Simulation summary

[r²SCAN] Fe2CoPt9 in P4/mmm: EFG tensor eigenvalue V_zz for Fe = 1.29 ×10²¹ V/m², (V_xx − V_yy)/V_zz at the Fe site = 0.42, EFG tensor eigenvalue V_zz for Co = -2.43 ×10²¹ V/m², Co NQCC (absolute value) = 24.7 MHz, highest-frequency Co NQR line = 5.23 MHz
[r²SCAN] KBi3O4I2 in Amm2, orthorhombic: EFG tensor eigenvalue V_zz for K = 0.61 ×10²¹ V/m², (V_xx − V_yy)/V_zz at the K site = 0.53, K NQCC (absolute value) = 0.882 MHz, highest-frequency K NQR line = 0.462 MHz, EFG tensor eigenvalue V_zz for O = -7.42 ×10²¹ V/m², (V_xx − V_yy)/V_zz at the O site = 0.30
[r²SCAN] Ca3Cu6Zn2 in Im-3m: EFG tensor eigenvalue V_zz for Ca = 2.15 ×10²¹ V/m², (V_xx − V_yy)/V_zz at the Ca site = 0.00, Ca NQCC (absolute value) = 2.12 MHz, highest-frequency Ca NQR line = 0.454 MHz, EFG tensor eigenvalue V_zz for Cu = 5.30 ×10²¹ V/m², (V_xx − V_yy)/V_zz at the Cu site = 0.13
[r2SCAN+U] CaMnO3 (calcium manganite) in R-3, rhombohedral: EFG tensor eigenvalue V_zz for Ca = 0.27 ×10²¹ V/m², (V_xx − V_yy)/V_zz at the Ca site = 0.00, Ca NQCC (absolute value) = 0.267 MHz, highest-frequency Ca NQR line = 0.057 MHz, EFG tensor eigenvalue V_zz for Mn = 1.49 ×10²¹ V/m², (V_xx − V_yy)/V_zz at the Mn site = 0.00